Calculated properties

Formula & Symmetry & Functional & Result \\
\hline
orthorhombic HfMoSi & Pnma & r²SCAN & unit cell volume (Z = 4) 197.4 Å³ \\
HfSn2O6 & I4/mmm & GGA-PBEsol & cell volume V (Z = 2) 195.4 Å³ \\
tetragonal SrCaFe$_{2}$O$_{5}$ & P4/mmm & r²SCAN & unit cell volume 112.0 Å³; number of atoms in the cell 9; volume per atom 12.45 Å³ \\
CsNaS & P4/nmm & LDA & unit-cell volume 165.7 Å³; number of atoms in the cell 6; volume per atom 27.61 Å³ \\
monoclinic Na$_{2}$LaCeSe$_{4}$ & P2/m & r2SCAN+rVV10 & unit cell volume 221.8 Å³; number of formula units Z 1; volume per atom 27.73 Å³ \\
rhombohedral LuInSe$_{2}$ & R3m & HISS & cell volume (hexagonal axes, 12 atoms) 333.9 Å³ \\
4H-SiC & P63mc & PET-OMAD-S+D3(BJ) (machine-learned potential) & conventional cell volume 81.35 Å³; number of formula units Z 4; volume per atom 10.17 Å³ \\
trigonal Ag$_{4}$Zn$_{4}$InGa$_{3}$ & P3m1 & r²SCAN & unit cell volume 203.5 Å³; number of formula units Z 1 \\